Simulation summary

Calculations on Ag7AuTa4Nb4O24 [I4mm] with hybrid DFT (HSE06) yield a cell volume of 996.8 Å³ and a number of formula units Z of 2.

With hybrid DFT (HSE06), we obtain for ordered HgPbS₀.₅Se₁.₅ [P3m1] a cell volume (8 atoms) of 266.3 Å³.

Calculations on the Cr-Rh-Al compound CrRh₆Al₅ [Immm] with DFT (r2SCAN) yield a cell volume (Z = 2) of 319.9 Å³.

Calculations on the La-Cd compound LaCd₃ [Fm3̄m] with HISS yield a cell volume (Z = 4) of 403.3 Å³.

With DFT (r2SCAN), we obtain for K2Ge2O3 [I213] a cell volume of 513.8 Å³ and a number of atoms in the cell of 28.

With PET-MAD-S 1.6+D3(BJ) (machine-learned potential), we obtain for the gallium aluminum antimonide Ga₂AlSb₃ [P3m1] a cell volume of 171.8 Å³ and a number of atoms in the cell of 6.

Calculations on As₂GeS₆ [R3] with r2SCAN+rVV10 yield a cell volume (hexagonal axes, 27 atoms) of 613.4 Å³.

Calculations on INPd₂ [P4₂] with PET-MAD-S 1.6 (machine-learned potential) yield a cell volume (16 atoms) of 345.7 Å³ and a volume per atom of 21.61 Å³.